Simulation summary

Crystal  Symmetry  Functional  Electronic DOS at the Fermi energy [per eV per atom]
Ca2RuPdSn4  Amm2  r²SCAN  0.39
La5ScZn6  Immm  r²SCAN  1.08
Sr2GaSn3  Cm  r²SCAN  0.36
LaV2Fe9  R-3m  r²SCAN  0.74
Sc8Ni2Pt  C2/m  r²SCAN  0.67
Au14ZnSn  P4/mmm  r²SCAN  0.30
ScRu2Al2  P4/mbm  r²SCAN  0.34
CaPd3Sn2  C2/m  r²SCAN  0.46
Ti3SnH2  Ama2  r²SCAN  0.57
In4GaS6  Cc  r2SCAN+rVV10  0.14
Mg3Pd2In4  C2/m  r²SCAN  0.33
ErSnGe  Cmcm  r²SCAN  0.39